According to r²SCAN+rVV10, a-(SnO₂)₀.₇₁₈(In₂O₃)₀.₂₈₂ (remark: a learned potential made the glass) has a mean Born effective charge of indium of 3.36 e, a mean Born effective charge of oxygen of -2.11 e and a mean Born effective charge of tin of 4.07 e.
At the r²SCAN+rVV10 with HSE06 band edges level, a film of cubic boron arsenide (110) on cubic cadmium fluoride (111) shows a valence-band offset (BAs minus CdF₂) of 4.69 eV and a conduction-band offset (BAs minus CdF₂) of 1.22 eV.
According to r²SCAN, monoclinic FeNi₈B₂ (C2/m, No. 12) has an electric field gradient Vzz at Fe of 1.25 ×10²¹ V/m², an asymmetry parameter of the electric field gradient at Fe of 0.01, an electric field gradient Vzz at B of 0.34 ×10²¹ V/m², an asymmetry parameter of the electric field gradient at B of 0.86, an absolute value of the nuclear quadrupole coupling constant of boron of 0.332 MHz and a highest-frequency B NQR line of 0.185 MHz.
At the r²SCAN level, hexagonal LaIr₃Ga₂ (P6/mmm, No. 191) shows a formation energy per atom of -0.7 eV/atom.
According to r²SCAN with HSE06 band edges, a vacant oxygen site in monoclinic AgMoO₂(PO₄) (P2₁/c, No. 14) (site 4e at 0.04 0.16 0.76) has an unpaired-spin count for q = +2 of 0.00, an unpaired-spin count for q = +1 of 1 and an unpaired-spin count for q = 0 of 0.00.
According to GGA-PBEsol, rhombohedral cesium hexafluorotantalate(V) (R3̄m, No. 166) (on the lattice of RbTaF6) has a median photon energy of the optical transitions of 12.52 eV.
At the r²SCAN+U level, Ce2BrCl5 (Pm) shows a net spin moment of 0.2 Bohr magnetons per atom.
According to HSE06 + SOC, conduction electrons in hexagonal YAgSn (P6₃mc, No. 186) has a peak thermoelectric power factor per relaxation time at 300 K of 1.7 ×10¹⁰ W/(m K² s), a peak thermoelectric power factor per relaxation time at 600 K of 6.6 ×10¹⁰ W/(m K² s) and a peak thermoelectric power factor per relaxation time at 900 K of 13 ×10¹⁰ W/(m K² s).
At the r²SCAN+rVV10 level, a-Si₃₈C₃₈H₂₄ (at.%, mass density 1.773 g cm⁻³) (remark: a learned potential made the glass) shows a p of -2.8 GPa.
At the r²SCAN level, Ti2VTe4 (Cm) shows an elastic stiffness C44 of 37.1 GPa, an elastic stiffness C55 of 28.0 GPa, an elastic stiffness C66 of 38.5 GPa, an elastic stiffness C15 of -12.1 GPa, an elastic stiffness C25 of 8.5 GPa and an elastic stiffness C35 of 5.5 GPa.
At the r²SCAN level, Ni2Zn3 (R-3m) shows a plasma frequency ωp of 5.55 eV, an rms electron group velocity at EF of 6.90 ×10⁵ m/s, a ρ0λ product of 11.4 ×10⁻¹⁶ Ω m², a minimum plasma energy ħω_p of 4.40 eV, a Drude plasma energy (maximum over directions) of 6.04 eV and a ρ × λ (best axis) of 9.93 ×10⁻¹⁶ Ω m².
According to r²SCAN, Hf2AlN (R-3m) has a shortest Hf–N bond length of 2.24 Å and a shortest Hf–Al bond length of 2.95 Å.
According to r²SCAN, trigonal Mg₂Pt₂Ga (P3̄m1, No. 164) has a mass density of 9.59 g cm⁻³, an energy above the lowest-energy combination of other phases of 95 meV atom⁻¹, an energy of cohesion of 4.27 eV/atom and a total DOS at the Fermi energy of 0.41 per eV per atom.
According to r²SCAN, Sc3NiPd2 (P-3m1) has an electric field gradient Vzz at Ni of 0.41 ×10²¹ V/m², an asymmetry parameter of the electric field gradient at Ni of 0.00, an absolute value of the nuclear quadrupole coupling constant of nickel of 1.62 MHz and a highest-frequency Ni NQR line of 0.810 MHz.
According to r²SCAN+U, columbite-type nickel niobate has a Nv at 300 K of 4.1e+20 per cm³, a valence-band separation Ev1 − Ev2 within the VBM spin channel of 0.00 eV and an energy distance to the opposite-spin VBM of 0.30 eV.
According to r²SCAN, tetragonal NbIr₄Al₃ (P4/mmm, No. 123) has a Nb 4d PDOS at EF (states/eV/Nb atom) of 0.65, an Ir 5d PDOS at EF (states/eV/Ir atom) of 0.18 and an Al 3p PDOS at EF (states/eV/Al atom) of 0.066.